DFT results

Task: estimate the DFT (r2SCAN) result for glassy Si0.75Zr0.16P0.09O2.045 (remark: a learned potential made the glass).
Answer: static dielectric constant 4.869

Q: What does r2SCAN+U shifted to the HSE06 gap give for Na3Mn2SbO6 (#12)?
A: The refractive index at long wavelengths is 1.82, the electronic permittivity is 3.31, the refractive index at 589 nm is 1.85, the birefringence at long wavelengths is 0.074, the birefringence at 589 nm is 0.084 and the onset of direct absorption at 1 per μm is 3.89 eV.

Q: What does r2SCAN+SOC give for electrons in alpha-SnSe (Pnma) (remark: The undoped crystal's own electrons and holes change the coefficient by 10 μV/K or more up to 10¹⁸ per cm³ at 900 K, and the second set's often at heavier doping and lower temperature too. Those values hang on the gap, and on giving electrons and holes the same relaxation time. r2SCAN usually makes a gap too narrow. HSE06 gives these bands a gap of 1.01 eV)?
A: The highest power factor over relaxation time (with a coefficient of at least 100 microvolt per K, 300 K) is 12 ×10¹⁰ W/(m K² s).

Task: estimate the DFT (r2SCAN) result for Ag2ZnGeSe4 (#82).
Answer: mean on site force constant (Ag) 46 N/m, mean on site force constant (Zn) 92 N/m, mean on site force constant (Ge) 197 N/m and mean on site force constant (Se) 125 N/m

Task: estimate the r2SCAN+U result for CsRb2PuI8 (P2/m).
Answer: net moment 0.02 μB per atom

Q: What does r2SCAN+D3(BJ)-ATM give for SrCaTi2N4 (#99) (remark: without LO-TO splitting)?
A: The top optical phonon is 843 cm⁻¹.

Q: What does DFT (r2SCAN) give for Na3AmF6 (P21/c)?
A: The energy above hull is 97 meV/atom, the cohesive energy is 4.38 eV/atom, the density is 4.82 g/cm³ and the formation energy with spin-orbit coupling is -3.313 eV/atom.

Task: estimate the HSE06+SOC result for Zr3Pt4Sb4 (#121).
Answer: undoped Seebeck coefficient with scattering by density of states (600 K) -326 μV/K and undoped Seebeck coefficient with scattering by density of states (900 K) -219 μV/K

Q: What does hybrid DFT (HSE06) give for the Cl(O)–Cl(O) complex in Cu2O (#224)?
A: The binding energy (positive if they attract) (Fermi level at the valence band's top) is -0.11 eV, the binding energy (positive if they attract) (Fermi level at mid-gap) is 0.80 eV and the binding energy (positive if they attract) (between neutral defects) is 1.56 eV.

Task: estimate the DFT (r2SCAN) result for Ni15GaSi4 (#123).
Answer: states at the Fermi level per eV per atom of its element (Ni 3d) 0.68, states at the Fermi level per eV per atom of its element (Ga 4s) 0.013, states at the Fermi level per eV per atom of its element (Ga 4p) 0.046 and states at the Fermi level per eV per atom of its element (Si 3p) 0.061

Task: estimate the hybrid DFT (HSE06) result for Ta6Ga5 (P63/mmc).
Answer: density of states within about 0.4 eV of the Fermi level 0.309 states/eV per atom

Task: estimate the DFT (r2SCAN) result for Mg3NiIr2 (#65).
Answer: field gradient Vzz (Ni) 1.17 ×10²¹ V/m², field gradient's asymmetry (Ni) 0.42, quadrupole coupling size (Ni) 4.58 MHz and highest NQR line (Ni) 2.35 MHz

Task: estimate the DFT (r2SCAN) result for La2PdAgGe2 (#187).
Answer: elastic constant (C11) 149 GPa, elastic constant (C12) 84.5 GPa, elastic constant (C13) 49.7 GPa, elastic constant (C33) 106 GPa and elastic constant (C44) 34.0 GPa

Q: What does vdW-DF-cx give for SrWF6 (Fm-3m) (started as Fm-3m)?
A: The lowest optical phonon at the zone centre (negative if imaginary) is -65.36 cm⁻¹.

Q: What does DFT (r2SCAN) give for GaAl2B28 (#1)?
A: The elastic constant (C24) is 58.4 GPa, the elastic constant (C25) is 7.4 GPa, the elastic constant (C26) is 24.6 GPa, the elastic constant (C34) is 18.6 GPa, the elastic constant (C35) is -36.5 GPa and the elastic constant (C36) is 6.0 GPa.

Q: What does r2SCAN+U give for SrMnIrO6 (P312)?
A: The mean Bader charge (Sr) is 1.71 e, the mean Bader charge (Mn) is 2.02 e, the mean Bader charge (Ir) is 2.27 e and the mean Bader charge (O) is -1.00 e.